1. LiCaBi [P4/nmm, No. 129]: r2SCAN+rVV10 theoretical density 5.43 g/cm³, atomization energy per atom 3.07 eV atom⁻¹
2. TiNbB [P3m1, No. 156]: DFT-PBEsol lowest zone-center optical phonon frequency (negative if imaginary) 226.1 1/cm, phonon-limited basal-plane resistivity at room temperature 28.01 micro-ohm cm, c-axis electron-phonon resistivity at room temperature 75.96 micro-ohm cm, electron-phonon coupling constant λ 0.370, electron mean free path λ (300 K) 3.738 nm
3. Li2BeSbH [R3m, No. 160]: DFT-HSE06 enthalpy of formation -0.37 eV atom⁻¹
4. CuSnO2 [P4mm, No. 99], freestanding sheet, N = 4 layers: PBE+D3(BJ) energy of cleavage 0.39 J/m^2